Compound  Symmetry  Case  Theory  Remark  Electron work function [eV]
orthorhombic BiSc₂Te  Pbcm  (211) surface plane  r2SCAN  -  2.9
Mn13Fe2  P-1  (100) surface  r2SCAN  -  3.9
cubic AuInZr  F-43m  (110) surface plane, outermost layer AuInZr, subsurface AuInZr  r2SCAN  -  4.1
hexagonal Co₃Ru  P-6m2  (11-20) surface plane, 3.8 Å film  PBEsol  -  4.5
Tb6CoTe2  Pmc21  (011) surface, ending in 2 Tb over Te  r²SCAN+rVV10  -  3.1
monoclinic CrS₆Ti₂  C2/m  (10-1) surface plane, outermost layer S, subsurface S, Ti and S  r²SCAN+rVV10  -  6.8
Pt2Mo-type MoNi₂  -  (015) surface plane, no spin  r2SCAN  -  4.9
tetragonal Mo₂O  I4₁/amd  (105) surface plane  r2SCAN  -  3.8
tetragonal OTiV₃  P4/nmm  (001) surface plane  r2SCAN  -  3.8
Ti4CN2  Cmcm  (130) surface  r2SCAN  -  3.4
trigonal Mn₃TiVZr  P-3m1  (0001) surface plane  r2SCAN  -  3.3
tetragonal Al₃AuY  I4mm  (001) surface plane, outermost layer Y, subsurface Al  r2SCAN  -  3.0
Chevrel phase ErMo₆S₈  -  (10-11) surface plane  r2SCAN  -  4.8
monoclinic CuHf₂Si₂  C2/m  (10-1) surface plane  r2SCAN  -  4.0
cubic FeMoV₂  Fm-3m  (110) surface plane, 6.2 Å film  r2SCAN  -  4.8
monoclinic OSc₄Zr  C2/c  (20-1) surface plane  r2SCAN  -  3.9
Li2IrCl6  R-3  sheet, 2 layers  vdW-DF  doubtful  7.2
tetragonal AsCaHMn  P4/nmm  (100) surface plane, 7.6 Å film  mBEEF  -  3.4
orthorhombic B₄MoOs  Pmma  (102) surface plane  r2SCAN  -  4.9
monoclinic Au₂Ba₈P  C2/m  (100) surface plane, 19.9 Å film  mTASK  -  1.9
hexagonal AuScSi  P-6m2  (0001) surface plane, outermost layer Au, subsurface Si  r2SCAN  -  4.5
rhombohedral ordered Hg₀.₅Cd₀.₅Te₀.₅Se₀.₅  R3m  (10-11) surface plane, outermost layer Te, subsurface Cd  r²SCAN+rVV10  -  5.0
tetragonal Ag₄Au₅  I4/mmm  (100) surface plane, 17.3 Å film  r²SCAN+D4  -  4.7
NdRuAsO  P4/nmm  (101) surface, ending in As over RuO  r2SCAN  -  4.2
D03 trimanganese silicide  -  (110) surface plane  r2SCAN  -  4.7
Zr3Ta2Ga3C  Cmcm  (201) surface  r2SCAN  -  3.7
orthorhombic MnRu₅Ti₆  Immm  (013) surface plane, no spin  r2SCAN  -  3.8
ZrAu2  I4/mmm  (100) surface, 3.5 Å film  LDA  -  4.5
famatinite Cu₃S₄Sb  -  (110) surface plane, outermost layer CuSbS₂, subsurface S  r2SCAN  -  5.3
orthorhombic Al₂B₂CoMn₂  Cmmm  (111) surface plane  r2SCAN  -  4.8
Ba8AgN2  C2/m  (001) surface, ending in 3 Ba over Ba  r²SCAN+rVV10  -  2.4
Zr6SiSb2  P-62m  (10-10) surface, ending in Zr over Sb  r2SCAN  -  3.8